Computed values

La5Ru2Pt (I4/mcm, no. 140) by r²SCAN => interband ε2 at 3 eV 15, interband ε2 at 5 eV 7.3
Au2SnSb (Pmmm, no. 47) by r²SCAN => interband ε2 at 3 eV 6.1, interband ε2 at 5 eV 2.9
LaMn2Si2B (P4/mmm, no. 123) by r²SCAN => interband ε2 at 3 eV 14, interband ε2 at 5 eV 11
SrRh5As2 (Immm, no. 71) by r²SCAN => interband ε2 at 3 eV 13, interband ε2 at 5 eV 5.2
Y4Ni3Ir (Pmm2, no. 25) by r²SCAN => interband ε2 at 3 eV 11, interband ε2 at 5 eV 5.7
Sc3RhGa3 (C2/m, no. 12) by r²SCAN => interband ε2 at 0.5 eV 62, interband ε2 at 0.75 eV 44, interband ε2 at 1 eV 34, interband ε2 at 1.25 eV 32, interband ε2 at 1.5 eV 23, interband ε2 at 2 eV 16
HfRhGa2 (Cmcm, no. 63) by r²SCAN => interband ε2 at 0.5 eV 32, interband ε2 at 0.75 eV 24, interband ε2 at 1 eV 20, interband ε2 at 1.25 eV 22, interband ε2 at 1.5 eV 33, interband ε2 at 2 eV 17
CaMg4Sn3 (P4/mmm, no. 123) by r²SCAN => interband ε2 at 0.5 eV 2.8, interband ε2 at 0.75 eV 2.6, interband ε2 at 1 eV 3.6, interband ε2 at 1.25 eV 6.4, interband ε2 at 1.5 eV 11, interband ε2 at 2 eV 21
ordered IrGa0.5Al0.5 (Fm-3m, no. 225) by r²SCAN => interband ε2 at 3 eV 14, interband ε2 at 5 eV 7.5
Sc3HfPt4 (Pmmm, no. 47) by r²SCAN => interband ε2 at 3 eV 2.7, interband ε2 at 5 eV 19
Nb8Ru (I4/mmm, no. 139) by r²SCAN => interband ε2 at 3 eV 18, interband ε2 at 5 eV 18
Ti2Nb4Mo3 (P-3m1) by r²SCAN => interband ε2 at 0.5 eV 192, interband ε2 at 0.75 eV 76, interband ε2 at 1 eV 33, interband ε2 at 1.25 eV 22, interband ε2 at 1.5 eV 21, interband ε2 at 2 eV 24